Simulation summary

ZnPt6La2 (P-3m1, No. 164) was studied in PET-MAD-S 1.6 (machine-learned potential), where its unit cell volume (9 atoms) equals 172.5 Å³. ScGe2SbSeS4 (Cm, No. 8) was studied in GGA-PBEsol, where its unit cell volume (Z = 2) equals 398.6 Å³. ordered Ta1.5Nb1.5Pb (R32, No. 155) was studied in MACE-MPA-0 (machine-learned potential), where its unit cell volume (hexagonal axes, 24 atoms) equals 457.4 Å³ and its volume per atom equals 19.06 Å³. Within MACE-MPA-0 (machine-learned potential), Pt4P2O9 (Pnma, No. 62) is found to have a unit cell volume (60 atoms) of 777.6 Å³. U2LiK2S6 (C2/m, No. 12) was studied in r2SCAN+rVV10, where its unit cell volume equals 600.4 Å³ and its number of formula units Z equals 2. Bi2Po2Te (R-3m, No. 166) was studied in optB86b-vdW, where its unit cell volume (hexagonal axes) equals 585.3 Å³ and its number of atoms in the cell equals 15. Within GGA-PBE, NbScSi2 (Pmc2_1, No. 26) is found to have a unit cell volume (8 atoms) of 131.3 Å³ and a volume per atom of 16.41 Å³. Within r²SCAN, TiTbSi (P4/nmm, No. 129) is found to have a unit cell volume of 124.6 Å³ and a number of atoms in the cell of 6. Within r²SCAN, Al4PdAg3Mg2 (P1, No. 1) is found to have a unit cell volume (10 atoms) of 170.2 Å³. InMoO4F (C2/m) was studied in PET-OMAD-S (machine-learned potential), where its unit cell volume equals 489.3 Å³ and its number of atoms in the cell equals 28. Within r2SCAN+rVV10, Y3Bi5O8I8 (Cmm2) is found to have a unit cell volume (48 atoms) of 1160 Å³ and a volume per atom of 24.16 Å³. Within PET-OMAD-S (machine-learned potential), GaPdTiLi (F-43m, No. 216) is found to have a unit cell volume (Z = 4) of 223.8 Å³.